Calculated properties

Q: What does PBEsol give for Co3Pd5 (P2/m) (remark: not the ground state)?
A: The magnetization M is 0.00 μB per atom.

Task: estimate the r2SCAN+rVV10 result for K2SrZnBi2 (Pmc2_1).
Answer: real permittivity ε′ at 633 nm 18 and imaginary permittivity ε″ at 633 nm 11

Q: What does PBEsol give for ZnSiN2 (I-42d) (under 3 GPa pressure) (remark: without LO-TO splitting)?
A: The top zone-centre optical mode is 899 cm^-1.

Q: What does r²SCAN give for La4Zr3O12 (P1)?
A: The energy separation ΔE to the next valence band is 0.02 eV.

Task: estimate the r2SCAN with HSE06 band edges result for aluminum at the silicon position in Ba5Si2N6 (P2_12_12_1) (crystallographic site 4a located at 0.19, 0.38, 0.15).
Answer: zero-phonon energy for electron capture at a centre of charge 0 1.78 eV, Franck-Condon shift dFC for capture of an electron by a center of charge 0 0.40 eV, average phonon energy for electron capture in charge state 0 51 meV, HR factor S, lower limit (e⁻ capture, charge state 0) 7.7, classical electron capture barrier for charge state 0 1.20 eV and peak emission energy Eem for electron capture at charge 0 (if radiative) 1.38 eV

Q: What does r²SCAN give for Y3Mn2Ni7 (R-3m)?
A: The C11 is 203 GPa, the C12 is 76.9 GPa, the C13 is 85.3 GPa, the C33 is 232 GPa, the C44 is 47.5 GPa and the C14 is 8.9 GPa.

Q: What does r2SCAN shifted to the HSE06 gap give for La3CoSiS7 (P63)?
A: The refractive index perpendicular to the c axis at 589 nm is 2.68 and the index of refraction for c-polarized light (589 nm) is 2.65.

Q: What does r2SCAN+rVV10 give for Ta23.3La7.4O69.3 glass (remark: a learned potential made the glass; this method failed its lab check; its conductivities tend to be low)?
A: The κAF at 600 K is 0.789 W/mK.